r²SCAN run on Ti2NbCu2Zn2 (C2/m, monoclinic) finished: DOS at the Fermi level = 0.56 per eV per atom
r²SCAN run on CaPd2Al2 (P4/nmm, tetragonal) finished: volume-normalized absorption cross section of a small nanosphere in water (400–700 nm) = 36 μm²/μm³, volume-normalized absorption cross section of a small nanosphere in water (700–1350 nm) = 3.0 μm²/μm³
r²SCAN+rVV10 run on Ba8IrF2 (C2/m, monoclinic) finished: stiffness coefficient c46 = -0.6 GPa
r²SCAN run on SrCoNi (Imma, orthorhombic) finished: Im ε_inter at ħω = 0.5 eV = 23, Im ε_inter at ħω = 0.75 eV = 35, Im ε_inter at ħω = 1 eV = 42, Im ε_inter at ħω = 1.25 eV = 32, Im ε_inter at ħω = 1.5 eV = 24, Im ε_inter at ħω = 2 eV = 19
r²SCAN+rVV10 run on La3Pd3Sb4 (I-43d, cubic) finished: D(EF) with spin-orbit interaction = 0.72 per eV per atom
r²SCAN+rVV10 run on 1T-zirconium(IV) selenide finished: vibrational Helmholtz free energy at 50 K = 27 meV/atom, vibrational Helmholtz free energy at 100 K = 22 meV/atom, vibrational Helmholtz free energy at 200 K = 1 meV/atom, vibrational Helmholtz free energy at 298 K = -31 meV/atom, vibrational Helmholtz free energy at 600 K = -174 meV/atom, vibrational Helmholtz free energy at 1000 K = -423 meV/atom
r²SCAN run on Mg5Pt2Ag (Pbam, orthorhombic) finished: hyperbolic spectral bandwidth Δ(ħω) = 0.00 eV, avg. Im ε_inter for λ from 800 to 2500 nm = 59
r²SCAN run on Y6Ge2AsS3 (C2/m, monoclinic) finished: absolute value of the nuclear quadrupole coupling constant of arsenic = 15.7 MHz, highest-frequency As NQR line = 8.16 MHz
r²SCAN+rVV10 run on TlAgPbAs2S5 (P-1, triclinic) finished: energy above the ground-state hull = 0.0 meV/atom, cohesion energy = 3.36 eV/atom, ρ = 5.78 g cm⁻³, spin-orbit-corrected formation energy per atom = -0.307 eV/atom; vs lab value: density = 5.8 g/cm³ (hatchite, calculated from X-ray cell)
r²SCAN run on ScOsGe2 (Pbam, orthorhombic) finished: Bader volume averaged over Sc sites = 10.8 Å^3, Bader volume averaged over Os sites = 20.0 Å^3, Bader volume averaged over Ge sites = 17.4 Å^3
r²SCAN run on HoNi5Si3 (Pnma) finished: product of resistivity and electron mean free path along the least favourable axis = 37.5 ×10⁻¹⁶ Ω m²
r²SCAN run on Mg3PdCu2 (P-3m1, trigonal) finished: mean Bader effective charge QB of Mg = 1.57 e, mean Bader effective charge QB of Pd = -2.02 e, mean Bader effective charge QB of Cu = -1.34 e